r2SCAN shifted to the HSE06 gap gives YbTiSbO₆ (P312) a refractive index at long wavelengths of 1.91, an electronic permittivity of 3.64, a refractive index at 589 nm of 1.93, a birefringence at long wavelengths of 0.074, a birefringence at 589 nm of 0.076 and a Abbe number of 49. r2SCAN shifted to the HSE06 gap predicts that Cu₂Ga₂SeS₃ (C2) has a refractive index at long wavelengths of 2.64, an electronic permittivity of 6.97, a refractive index at 589 nm of 2.97, a birefringence at long wavelengths of 0.027, a birefringence at 589 nm of 0.066 and an onset of direct absorption at 1 per μm of 2.05 eV. r2SCAN shifted to the HSE06 gap gives the thallium lead tin fluoride Tl₂PbSnF₆ (P1) a refractive index at long wavelengths of 1.87, an electronic permittivity of 3.50, a refractive index at 589 nm of 1.93, a birefringence at long wavelengths of 0.054, a birefringence at 589 nm of 0.064 and a Abbe number of 21. r2SCAN+rVV10 shifted to the HSE06 gap gives the strontium silver selenide SrAg₂Se₂ (P-3m1) a refractive index at long wavelengths of 2.60, an electronic permittivity of 6.74, a refractive index at 589 nm of 2.80, a birefringence at long wavelengths of 0.029, a birefringence at 589 nm of 0.062 and an onset of direct absorption at 1 per μm of 1.55 eV. r2SCAN+rVV10 shifted to the HSE06 gap gives TlPuBr4 (C2/m) a refractive index at long wavelengths of 1.89, an electronic permittivity of 3.59, a refractive index at 589 nm of 1.94, a birefringence at long wavelengths of 0.092, a birefringence at 589 nm of 0.100 and a Abbe number of 28. r2SCAN+rVV10 shifted to the HSE06 gap gives TmHBrCl (P6₃mc) a refractive index at long wavelengths of 2.03, an electronic permittivity of 4.11, a refractive index at 589 nm of 2.08, a birefringence at long wavelengths of 0.085, a birefringence at 589 nm of 0.097 and a Abbe number of 30. r2SCAN+rVV10 shifted to the HSE06 gap predicts that KSeH (P21/m) has a refractive index at long wavelengths of 1.78, an electronic permittivity of 3.18, a refractive index at 589 nm of 1.84, a birefringence at long wavelengths of 0.025, a birefringence at 589 nm of 0.016 and a Abbe number of 20. r2SCAN shifted to the HSE06 gap gives SrAg₂GeO₄ (I222) a refractive index at long wavelengths of 2.04, an electronic permittivity of 4.15, a refractive index at 589 nm of 2.13, a birefringence at long wavelengths of 0.034, a birefringence at 589 nm of 0.076 and an onset of direct absorption at 1 per μm of 2.43 eV. r2SCAN+U shifted to the HSE06 gap predicts that V₆O₇F₅ (P1) has a refractive index at long wavelengths of 2.35, an electronic permittivity of 5.51, a refractive index at 589 nm of 2.61, a birefringence at long wavelengths of 0.448, a birefringence at 589 nm of 0.275 and an onset of direct absorption at 1 per μm of 1.93 eV. r2SCAN+rVV10 shifted to the HSE06 gap gives NiS₆Br₂ (P-1) a refractive index at long wavelengths of 2.45, an electronic permittivity of 6.02, a refractive index at 589 nm of 2.64, a birefringence at long wavelengths of 0.573, a birefringence at 589 nm of 0.692 and an onset of direct absorption at 1 per μm of 2.38 eV. r2SCAN shifted to the HSE06 gap predicts that Cs3SbBr2F6 (C2/m) has a refractive index at long wavelengths of 1.47, an electronic permittivity of 2.15, a refractive index at 589 nm of 1.48, a birefringence at long wavelengths of 0.021, a birefringence at 589 nm of 0.023 and a Abbe number of 45. r2SCAN+U shifted to the HSE06 gap predicts that La₃Cr₂CmV₂O₁₂ (Pmm2) has a refractive index at long wavelengths of 2.25, an electronic permittivity of 5.06, a refractive index at 589 nm of 2.33, a birefringence at long wavelengths of 0.076, a birefringence at 589 nm of 0.106 and an onset of direct absorption at 1 per μm of 2.83 eV. r2SCAN+rVV10 shifted to the HSE06 gap gives C₂₃H₁₆S (P-1) a refractive index at long wavelengths of 1.97, an electronic permittivity of 3.87, a refractive index at 589 nm of 2.08, a birefringence at long wavelengths of 0.546, a birefringence at 589 nm of 0.695 and a Abbe number of 9.2. r2SCAN shifted to the HSE06 gap predicts that the rubidium plutonium niobium oxide RbPuNbO₆ (C2) has a refractive index at long wavelengths of 1.84, an electronic permittivity of 3.38, a refractive index at 589 nm of 1.88, a birefringence at long wavelengths of 0.222, a birefringence at 589 nm of 0.237 and a Abbe number of 25. r2SCAN shifted to the HSE06 gap gives ordered RuSb₁.₅P₀.₅ (Pm) a refractive index at long wavelengths of 4.51, an electronic permittivity of 20.3, a refractive index at 589 nm of 4.78, a birefringence at long wavelengths of 0.679, a birefringence at 589 nm of 0.591 and an onset of direct absorption at 1 per μm of 1.00 eV. r2SCAN+rVV10 shifted to the HSE06 gap gives the gadolinium yttrium bromide GdYBr₆ (C2) a refractive index at long wavelengths of 1.83, an electronic permittivity of 3.36, a refractive index at 589 nm of 1.87, a birefringence at long wavelengths of 0.028, a birefringence at 589 nm of 0.032 and a Abbe number of 31. r2SCAN+U shifted to the HSE06 gap predicts that the calcium cobalt fluoride CaCoF₅ (C2/m) has a refractive index at long wavelengths of 1.50, an electronic permittivity of 2.24, a refractive index at 589 nm of 1.52, a birefringence at long wavelengths of 0.092, a birefringence at 589 nm of 0.103 and a Abbe number of 34. r2SCAN+U+rVV10 shifted to the HSE06 gap predicts that the strontium vanadium iodide SrVI₄ (C2/m) has a refractive index at long wavelengths of 1.99, an electronic permittivity of 3.95, a refractive index at 589 nm of 2.05, a birefringence at long wavelengths of 0.038, a birefringence at 589 nm of 0.046 and a Abbe number of 24. r2SCAN+rVV10 shifted to the HSE06 gap predicts that RbCaSbCl6 (P312) has a refractive index at long wavelengths of 1.81, an electronic permittivity of 3.26, a refractive index at 589 nm of 1.86, a birefringence at long wavelengths of 0.022, a birefringence at 589 nm of 0.026 and a Abbe number of 19. r2SCAN shifted to the HSE06 gap gives the lithium zinc rhodium fluoride LiZnRhF₆ (P4₂nm) a refractive index at long wavelengths of 1.62, an electronic permittivity of 2.64, a refractive index at 589 nm of 1.64, a birefringence at long wavelengths of 0.050, a birefringence at 589 nm of 0.053 and a Abbe number of 46. r2SCAN shifted to the HSE06 gap predicts that the lutetium copper oxide LuCuO₂ (R-3m) has a refractive index at long wavelengths of 2.10, an electronic permittivity of 4.40, a refractive index at 589 nm of 2.18, a birefringence at long wavelengths of 0.152, a birefringence at 589 nm of 0.192 and a Abbe number of 18. r2SCAN+rVV10 shifted to the HSE06 gap gives BeC₄O₄·4H₂O (Cmcm) a refractive index at long wavelengths of 1.57, an electronic permittivity of 2.47, a refractive index at 589 nm of 1.59, a birefringence at long wavelengths of 0.301, a birefringence at 589 nm of 0.329 and a Abbe number of 35. r2SCAN+rVV10 shifted to the HSE06 gap predicts that C₇H₆AgNO₂ (Pna2₁) has a refractive index at long wavelengths of 1.85, an electronic permittivity of 3.43, a refractive index at 589 nm of 1.91, a birefringence at long wavelengths of 0.148, a birefringence at 589 nm of 0.169 and a Abbe number of 21. r2SCAN shifted to the HSE06 gap gives Ti₂ON₂ (P1) a refractive index at long wavelengths of 2.99, an electronic permittivity of 8.92, a refractive index at 589 nm of 3.30, a birefringence at long wavelengths of 0.026, a birefringence at 589 nm of 0.035 and an onset of direct absorption at 1 per μm of 2.65 eV.